* GaC3NH12 (R3m): HSE06 with spin-orbit coupling direct–fundamental bandgap difference ΔEg in HSE06 with SOC 0.09 eV, HSE06-calculated overall uniaxial share of spin polarisation at the valence band edge 40 %, valley splitting energy at the top of the valence band with the HSE06 hybrid functional 0.000 meV, relative weight of the Rashba component in the HSE06 conduction-band-edge spin texture 0.00 %, Rashba character of the spin texture around the valence band maximum in HSE06 85 %